First-principles data

Q: What does r2SCAN+U+rVV10 give for monoclinic CdCl6KMn [#15]?
A: The average volume per atom is 27.4 Å^3/atom.

Q: What does HSE06 give for the complex formed by Si replacing Al and Te replacing As in AlAs?
A: The total magnetic moment in charge state +2 is 0 μB and the total magnetic moment in charge state 0 is 0 μB.

Q: What does r2SCAN give for tetragonal Co2Ir2TaTiZn2 [#115]?
A: The titanium 3d density of states at the Fermi energy per eV per titanium atom is 0.42, the tantalum 5d density of states at the Fermi energy per eV per tantalum atom is 0.32, the cobalt 3d density of states at the Fermi energy per eV per cobalt atom is 0.26, the iridium 5d density of states at the Fermi energy per eV per iridium atom is 0.22 and the zinc 3d density of states at the Fermi energy per eV per zinc atom is 0.010.

Q: What does HSE06 give for As replacing Si (6-fold site) in trigonal Hf2Ni12Si7 [#147] (1/14 substitution) (remark: doubtful: the average over energy may be far from the value at the Fermi level itself, and can even change the other way)?
A: The average DOS within approximately ±0.4 eV of the Fermi level is 0.366 states/eV per atom.

Q: What does r2SCAN with HSE06 band edges give for H in an interstitial position in tetragonal BeN4Si2Zn [#82] (in the growth regime where the defect forms most readily)?
A: The formation energy E_f of the defect with charge +1 for a Fermi level at the top of the valence band is -0.75 eV and the formation energy E_f of the defect with charge -1 for a Fermi level at the top of the valence band is 6.62 eV.

Q: What does r2SCAN give for cubic Ca2N [#227]?
A: The imaginary part of the interband dielectric function at 3 eV is 2.8 and the imaginary part of the interband dielectric function at 5 eV is 2.9.

Task: estimate the revTPSS result for Bi replacing Hg (site 2 of 3) in monoclinic Hg3Se5Zn2 [#8] (1/9 substitution) (remark: doubtful: it includes the strain energy of another functional's geometry).
Answer: substitution energy E_sub 0.67 eV

Task: estimate the r2SCAN result for the (131) surface of monoclinic Ba5LaO6 [#12] (outermost layer O, subsurface Ba5LaO4).
Answer: mean tensile surface stress (τ11 + τ22)/2 1.7 N/m

Task: estimate the r2SCAN+rVV10 result for trigonal Na7C18(BH4)3 [#156].
Answer: theoretical density 1.69 g/cm^3, signed distance to the hull of all other phases (positive above) 31 meV per atom, cohesive energy 5.01 eV atom⁻¹ and DOS at EF 0.15 per eV per atom

Task: estimate the r2SCAN result for monoclinic AgScZr2 [#8].
Answer: formation energy -0.02 eV atom⁻¹

Task: estimate the PBEsol+D3(BJ) result for Be replacing Mg in antifluorite GeMg2 [#225] (1/32 substitution).
Answer: substitution energy E_sub 1.54 eV

Q: What does r2SCAN with HSE06 band edges give for Cr replacing Cu in trigonal Cu2GeS4Sr [#154]?
A: The FWHM at 300 K of the luminescence from electron capture by a centre of charge +1 is 0.28 eV.